DFT results

formula	symmetry	system	theory	remark	result
quartz-type BAsO4	P3121	O vacancy, site 6c at 0.13 0.72 0.29	r²SCAN with HSE06 band edges	further charges may be stable	zero-phonon line for electron capture in charge state +2 4.09 eV; E_rel (e⁻ capture at q = +2) 2.47 eV; mean phonon energy Eph for capture of an electron by the +2 charge state 52 meV; classical ΔEb for nonradiative electron capture at charge +2 0.26 eV; vertical emission energy for radiative electron capture by the +2 state 1.62 eV; emission bandwidth at 300 K for electron capture by a center of charge +2 0.96 eV
NdSF	P4/nmm	S vacancy	r²SCAN with HSE06 band edges	further charges may be stable	ZPL energy for hole capture by the +1 charge state 1.97 eV; lattice relaxation energy for hole capture by the +1 charge state 0.67 eV; average phonon energy ⟨ħω⟩ for hole trapping at a defect of charge +1 25 meV; lower limit of the Huang-Rhys parameter for hole capture at q = +1 26.5; classical hole capture barrier (q = +1) 0.63 eV; PL band maximum ħω_max for radiative capture of a VBM hole in charge state +1 1.30 eV
wadsleyite (dimagnesium silicate)	Imma	Li replacing Mg, site 4a at 0 0 0	r²SCAN with HSE06 band edges	further charges may be stable	zero-phonon line for electron capture in charge state 0 5.29 eV; E_rel (e⁻ capture at q = 0) 1.32 eV; mean phonon energy Eph for capture of an electron by the 0 charge state 82 meV; Huang–Rhys factor (lower bound) for electron capture in the 0 charge state 16.2; classical ΔEb for nonradiative electron capture at charge 0 2.97 eV; vertical emission energy for radiative electron capture by the 0 state 3.97 eV
MgSb2O4	P42/mbc	F on O's site, site 8h at 0.13 0.4 0	r²SCAN with HSE06 band edges	-	ZPL energy for hole capture by the 0 charge state 2.93 eV; lattice relaxation energy for hole capture by the 0 charge state 0.54 eV; average phonon energy ⟨ħω⟩ for hole trapping at a defect of charge 0 52 meV; lower limit of the Huang-Rhys parameter for hole capture at q = 0 10.4; classical hole capture barrier (q = 0) 2.63 eV; PL band maximum ħω_max for radiative capture of a VBM hole in charge state 0 2.39 eV